First-principles data

With r²SCAN+rVV10, we obtain for C6H6MnO6S [Pnma] an electron m* (∥ b) of 3.0 m0, an electron effective mass along the a axis of 4.1 m0 and an electron effective mass along [001] of 5.3 m0.
Calculations on Cr migration by the interstitial mechanism in SnO2 [P42/mnm] (rutile, charge +3, unpaired electrons: 3) with DFT-HSE06 (remark: By the program's test, r2SCAN's top is a crossing of two electronic states, and not a smooth saddle) yield a migration barrier height along [0 0 1] of 1.70 eV.
Calculations on a neutral Hf monovacancy in GaRh2Hf [P4/mmm] (32-atom simulation cell) with DFT-r2SCAN yield an average outward displacement of the defect's nearest neighbors of -0.044 Å and a largest atomic shift in the host crystal of 0.143 Å.
With DFT-r2SCAN, we obtain for amorphous Si74Al18La8 oxide (remark: a learned potential made the glass) a ΔE_form of -3.002 eV atom⁻¹.
With DFT-r2SCAN, we obtain for a (20-1) slab of ordered ZnI1.5Br1.5 [C2] a surface formation energy of 0.2 J/m^2.
With DFT-r2SCAN, we obtain for ScVGe [I4/mmm] a 3d-projected local density of states at the Fermi level per eV per scandium atom of 0.57, a 3d-projected local density of states at the Fermi level per eV per vanadium atom of 0.50, a 4s-projected local density of states at the Fermi level per eV per germanium atom of 0.002 and a 4p-projected local density of states at the Fermi level per eV per germanium atom of 0.22.
With r²SCAN+rVV10, we obtain for CsNaYCl5 [C2/c] a number of electrons in occupied 5p states per Cs atom of 6.0, a centroid of the occupied Cs 5p PDOS (E_VBM = 0) of -5.65 eV, a number of electrons in occupied 4d states per Y atom of 1.6, a number of electrons in occupied 3p states per Cl atom of 5.6 and a centroid of the occupied Cl 3p PDOS (E_VBM = 0) of -1.00 eV.
With r²SCAN+rVV10, we obtain for the orthorhombic ZrSi2(010)/hexagonal YCuO2(10-10) interface a d_min (film–substrate) of 2.08 Å and an interface dipole of 0.11 eV.